First-principles data

Ba4C2N4Br2ICl (P1)
functional: r2SCAN
unit cell volume: 380.3 Å³
number of atoms in the cell: 14

LiMgPtPb (F-43m)
functional: vdW-DF3-opt1
volume of the unit cell: 284.5 Å³
number of formula units Z: 4

rhombohedral Cu₆In (#166)
functional: r2SCAN
cell volume V (hexagonal axes, Z = 30): 2787 Å³
volume per atom: 13.27 Å³

ZnInGaHfN4 (Pm)
functional: r2SCAN+SOC
unit cell volume: 107.6 Å³
number of atoms in the cell: 8